compound  symmetry  theory  result
TiHfSi  I4/mmm  DFT (PBEsol)  ρ_0λ averaged over transport directions 10.76 10⁻¹⁶ Ω m²; basal-plane ρλ 10.48 10⁻¹⁶ Ω m²; ρλ product along [001] 11.35 10⁻¹⁶ Ω m²; structural energy difference relative to the P-62m form 31.28 meV atom⁻¹; Poisson's ratio ν_H in the Hill approximation 0.287
RhInTe2  R-3m  DFT (PBEsol)  ρ_0λ averaged over transport directions 18.37 10⁻¹⁶ Ω m²; basal-plane ρλ 13.46 10⁻¹⁶ Ω m²; ρλ product along [001] 67.76 10⁻¹⁶ Ω m²; Poisson's ratio ν_H in the Hill approximation 0.443